Simulation summary

When Cd24Hg7PtTe32 in #35 is calculated with r²SCAN+rVV10, the volumetric mass density is 6.33 g/cc, the energy relative to competing phases is 38 meV per atom, the cohesive energy (E_coh) is 2.33 eV atom⁻¹ and the electronic density of states at the Fermi level N(EF) is 0.00 per eV per atom. When CrSe4Te2W2 in #156 (+1.5% biaxial strain in the (0001) plane, other dimensions held) is calculated with evGW@r²SCAN, the calculated band-gap energy is 0.55 eV. We ran r²SCAN+U on an inverse spinel magnesium ferrite(110) slab in #74 (top layer half a layer of Fe, then MgFeO4) and found that its site-projected magnetic moment of the outermost Fe atoms is 3.21 Bohr magnetons. We ran DFT-r2SCAN on Sr2FeCuSn4 in Amm2 and found that its net spin moment is 0.00 μ_B/atom. When Ba2Li3N4Ta in #15 is calculated with r²SCAN shifted to the HSE06 gap, the E_onset (direct absorption, α = 1/μm) is 3.55 eV, the calculated absorption threshold measured from the band-gap energy is 0.14 eV, the E_onset (direct absorption, α = 10/μm) is 3.77 eV, the direct-transition absorption coefficient α(589 nm) is 0.00 per μm and the ideal solar cell efficiency η (thickness L = 0.5 μm, direct absorption) is 1.0 %. When a Pd6SnTe2(100) slab in #107 (4.0 Å film) is calculated with DFT-PBEsol, the density of states within about 0.2 eV of the Fermi energy is 0.620 states/eV per atom. When IrMg2Ni3Si4 in #115 is calculated with DFT-r2SCAN, the elastic constant C11 is 211 GPa, the elastic constant C12 is 110 GPa, the elastic constant C13 is 117 GPa, the elastic constant C33 is 251 GPa, the elastic constant C44 is 51.2 GPa and the elastic constant C66 is 78.8 GPa. When amorphous SiO2/largely crystalline HfO2 with an oxide layer of 75% Po and 25% Lu is calculated with r²SCAN with HSE06's opening (remark: a learned potential made the glass), the calculated slab bandgap is 3.686 eV. When LiNaS4W in #63 is calculated with r²SCAN+rVV10, the conduction-band density-of-states effective mass is 1.6 m0, the Nc at 300 K is 5.2e+19 cm^-3, the energy distance from the lowest conduction band to the next is 0.40 eV, the mh is 1.4 m0, the density-of-states mass md* for holes is 1.3 m0 and the effective density of states for holes at T = 300 K is 3.6e+19 cm^-3. When Sn substituting for In in Nb2InC MAX phase in P63/mmc (1 in 8) is calculated with DFT-PBEsol, the lattice parameter along the a axis is 3.167 Å, the c-axis length is 14.26 Å, the ⟨d⟩ from the doped site to its 12 NNs is 3.079 Å and the per-atom volume change ΔV/V0 is -0.125 %. We ran DFT-r2SCAN on Hf2NTiZr in #123 and found that its intensity reflection coefficient at 450 nm is 44 %, its intensity reflection coefficient at 550 nm is 47 %, its intensity reflection coefficient at 633 nm is 51 % and its intensity reflection coefficient at 650 nm is 53 %. When CuAlGe2S6 in C2/c is calculated with DFT-r2SCAN, the energy spacing of the two uppermost valence bands is 0.18 eV. We ran r²SCAN+U+rVV10 on Br6Co2RbTl in #15 and found that its calculated band-gap energy is 2.21 eV. We ran DFT-r2SCAN on CCaK2O8Si2 in #182 (at 300 K) and found that its v_median of heat-carrying phonons is 2.9 km s⁻¹. When an INa2O6Sc(11-20) slab in #148 (8.2 Å film) is calculated with r²SCAN+D3(BJ), the surface EA is 5.33 eV. We ran DFT-r2SCAN on a P2Pd2Sr(101) slab in #139 (top layer half a layer of Sr, then Pd) and found that its surface formation energy is 0.94 J m-2. When PdPt5Se12 in #12 is calculated with r²SCAN+rVV10, the incompressibility is 46 GPa. We ran DFT-r2SCAN on IrLa2Ni3P4 in #115 and found that its La 5d partial density of states at the Fermi level per eV per La atom is 0.25, its La 4f partial density of states at the Fermi level per eV per La atom is 0.064, its Ni 3d partial density of states at the Fermi level per eV per Ni atom is 0.31, its Ir 5d partial density of states at the Fermi level per eV per Ir atom is 0.40 and its P 3p partial density of states at the Fermi level per eV per P atom is 0.18. We ran DFT-HSE06 on tin on the indium site neighboring tungsten on the indium site in IGZO (InGaZnO4) in #10 (an ordered alloy) (remark: Sn_In–W_In(+4) may not be converged; shallow levels aren't counted) and found that its q_max (most positive stable charge) is 4 e. We ran DFT-HSE06 on SnTa in #191 and found that its calculated band-gap energy is 0.00 eV. We ran DFT-PBEsol on Ag4TeS7 in P1 (+3.6% biaxial strain in the (001) plane, other dimensions held) (remark: doubtful) and found that its mean high-frequency relative permittivity is 8.740 and its mean long-wavelength refractive index is 2.956. We ran r²SCAN with HSE06's shift on amorphous Sn52Ga40Al8 oxide (remark: a learned potential made the glass) and found that its refractive index (633 nm) is 1.997. When Co2N2U in #15 is calculated with DFT-r2SCAN, the formation energy per atom is -0.76 eV atom⁻¹. When FrLiZnS2 in I-4m2 is calculated with DFT-r2SCAN, the ΔE_hull is 0.0 meV per atom, the volumetric mass density is 4.99 g/cc and the E_form (SOC) is -1.304 eV atom⁻¹.